According to r2SCAN+U, RaNp₂F₁₁ (No. 72) has an energy above hull of 0.0 meV/atom, a states at Fermi level of 0.75 per eV per atom, an unenhanced Sommerfeld coefficient of 24.6 mJ/(mol K²), a density of 5.25 g/cm³ and a states at Fermi level with spin-orbit coupling of 0.75 per eV per atom. At the r2SCAN level, Nb₄GaSi (No. 124) shows an energy above hull of 41 meV/atom, a cohesive energy of 6.03 eV/atom, a states at Fermi level of 0.65 per eV per atom, an unenhanced Sommerfeld coefficient of 9.24 mJ/(mol K²) and a density of 7.80 g/cm³. According to r2SCAN, α-quartz-type BAsO₄ has an isochoric heat capacity (50 K) of 9.6 J/(mol K), an isochoric heat capacity (100 K) of 30.6 J/(mol K), an isochoric heat capacity (200 K) of 64.2 J/(mol K), an isochoric heat capacity (298 K) of 88.2 J/(mol K), an isochoric heat capacity (600 K) of 126.0 J/(mol K) and an isochoric heat capacity (1000 K) of 139.8 J/(mol K). According to PBEsol+DMFT, a sheet of Nb2CSe2 (P-3m1) (1 layer) has an electronic heat capacity coefficient γ of 2.430 mJ/(mol K²).